| formula | space group | functional | result |
|---|---|---|---|
| K₂SrGeCl₆ | R3, no. 146 | DFT-PBEsol | volume of the conventional unit cell (hexagonal axes) 895.3 Å³; number of formula units Z 3; volume per atom 29.84 Å³ |
| GaAl₂As₃ | P3m1, no. 156 | DFT-PBE | unit cell volume (6 atoms) 141.7 Å³ |
| KB2SbO6 | R-3 | DFT-PBEsol | volume of the conventional unit cell (hexagonal axes) 379.1 Å³; number of atoms in the cell 30 |
| NiSiTe | P2₁/c, no. 14 | DFT-r2SCAN | cell volume 216.2 Å³; number of formula units Z 4; volume per atom 18.02 Å³ |
| Tc₂FeSi | Pmn2₁, no. 31 | DFT-r2SCAN | unit cell volume 104.3 Å³; number of formula units Z 2 |
| Ti₂SiGe₃ | C2, no. 5 | MACE-MPA-0 (machine-learned potential) | unit cell volume 186.5 Å³; number of atoms in the cell 12 |
| Fe2Ni7 | P-62m | DFT-r2SCAN | volume of the conventional unit cell (9 atoms) 97.74 Å³; volume per atom 10.86 Å³ |
| PtCuAl | P3̄m1, no. 164 | SevenNet-0 (machine-learned potential) | conventional cell volume (6 atoms) 83.63 Å³; volume per atom 13.94 Å³ |
| Mg2SSe | R-3m | DFT-PBEsol | volume of the conventional unit cell (hexagonal axes, 12 atoms) 225.1 Å³ |
| Sr₂TiSnO₆ | P4/mmm, no. 123 | DFT-PBEsol | volume of the unit cell (Z = 1) 126.9 Å³ |
| La₃GaP₄ | P2/m, no. 10 | r2SCAN+rVV10 | unit cell volume (16 atoms) 417.6 Å³ |
| zincblende indium monoantimonide | - | TPSS | unit cell volume (Z = 4) 287.8 Å³ |